DFT results

When monoclinic Hf6C5O (C2/m, #12) is calculated with r²SCAN, the cell volume is 297.2 Å³ and the number of formula units Z is 2. When tetragonal SrPt2Ge2 (I4/mmm, #139) is calculated with r²SCAN, the cell volume is 202.3 Å³ and the number of atoms in the cell is 10. We ran HSE on tetragonal Al2SiSe (I-42d, #122) and found that its cell volume is 373.7 Å³ and its number of atoms in the cell is 16. We ran r²SCAN on MoNi4 (R-3m) and found that its cell volume (hexagonal axes) is 176.1 Å³ and its number of atoms in the cell is 15. When tetragonal SrAgAl6 (P4/mmm, #123) is calculated with PET-OMat-S (machine-learned potential), the cell volume (8 atoms) is 168.1 Å³. We ran r²SCAN on AgAuInAlTe4 (C2) and found that its cell volume (16 atoms) is 511.8 Å³. We ran rev-vdW-DF2 on triclinic H12CuPbN2O6 (P-1, #2) and found that its cell volume is 177.4 Å³ and its number of formula units Z is 1. We ran r2SCAN+rVV10 on triclinic C11H11AgN2O3S (P-1, #2) and found that its cell volume is 563.2 Å³, its number of formula units Z is 2 and its volume per atom is 9.710 Å³. When H4Al2Si2O9 (P1) is calculated with r2SCAN+D3(BJ), the cell volume is 161.3 Å³ and the number of atoms in the cell is 17. We ran LDA on rhombohedral Na3Li(SO4)2·6H2O (R3c, #161) and found that its cell volume (hexagonal axes, Z = 6) is 1697 Å³. We ran GGA-PBE on tetragonal Sr2HfTiO6 (P4/mmm, #123) and found that its cell volume is 132.5 Å³ and its number of atoms in the cell is 10. When monoclinic CaV2O6 (C2/m, #12) is calculated with LAK, the cell volume (18 atoms) is 253.4 Å³. When Heusler ScCu2Ga (Fm-3m, #225) is calculated with r²SCAN, the cell volume is 230.5 Å³, the number of formula units Z is 4 and the volume per atom is 14.41 Å³. When Sc3Hf2ZrFeTe2 (Amm2) is calculated with GGA-PBE, the cell volume is 382.1 Å³ and the number of formula units Z is 2. When chalcopyrite AgAlSe2 (I-42d, #122) is calculated with HSE, the cell volume is 397.3 Å³ and the number of formula units Z is 4. When orthorhombic Lu2O2(SeO3) (Cmc21, #36) is calculated with r²SCAN, the cell volume (Z = 4) is 466.2 Å³. When orthorhombic ScGe3 (Cmcm, #63) is calculated with SevenNet-l3i5 (machine-learned potential), the cell volume (Z = 4) is 300.2 Å³. We ran r²SCAN on LuPt2Al (Fm-3m) and found that its cell volume is 274.2 Å³ and its number of formula units Z is 4. We ran GGA-PBE on 4H-SiC (P63mc) and found that its cell volume is 83.96 Å³ and its number of formula units Z is 4. When trigonal HgZn3Se2Te2 (P3m1, #156) is calculated with GGA-PBEsol, the cell volume is 213.1 Å³ and the number of atoms in the cell is 8. We ran PET-OMat-S (machine-learned potential) on trigonal CrNiP2 (P-3m1, #164) and found that its cell volume (4 atoms) is 50.21 Å³. We ran PET-MAD-S 1.6 (machine-learned potential) on monoclinic Ba4SbBr5 (C2/m, #12) and found that its cell volume (20 atoms) is 809.4 Å³. When CuAl2-type Mo2B is calculated with HSE, the cell volume is 143.6 Å³ and the number of atoms in the cell is 12. When CaReF6 (R-3) is calculated with PET-OMat-S (machine-learned potential), the cell volume (hexagonal axes) is 457.0 Å³ and the number of formula units Z is 3.